compound; symmetry; functional; result
HfNTi; P4/nmm, no. 129; WC; "unit cell volume 80.72 Å³; number of atoms in the cell 6; volume per atom 13.45 Å³"
Cd₃Mg₂S₂Se₃; Cm, no. 8; HSE06; "unit cell volume 527.6 Å³; number of formula units Z 2"
BeEu₂Si₃; P6/mmm, no. 191; r2SCAN; unit cell volume (Z = 2) 241.7 Å³
MoSiW; F4̄3m, no. 216; r2SCAN; "unit cell volume 211.6 Å³; number of atoms in the cell 12"
orthorhombic perovskite strontium hafnium oxide; Pnma, no. 62; r2SCAN; "unit cell volume 273.0 Å³; number of formula units Z 4; volume per atom 13.65 Å³"
Sc3PtAu2In3; P-62m; r2SCAN; unit cell volume (9 atoms) 180.5 Å³
FeMn3B2; Fmm2; r2SCAN; "unit cell volume (24 atoms) 203.7 Å³; volume per atom 8.488 Å³"
Al₃NbO₆; P2₁/c, no. 14; r2SCAN; unit cell volume (80 atoms) 784.8 Å³
MgGa2SnO6; P-1; r2SCAN; "unit cell volume 228.6 Å³; number of formula units Z 2"
Co2AlB2; Cmmm; r2SCAN; unit cell volume (Z = 2) 88.30 Å³
FrHO; Cmc2₁, no. 36; r2SCAN+D3(BJ)+SOC; "unit cell volume 233.3 Å³; number of formula units Z 4; volume per atom 19.44 Å³"
lithium calcium aluminium fluoride (LiCaAlF₆); P3̄1c, no. 163; PBE; unit cell volume (Z = 2) 217.8 Å³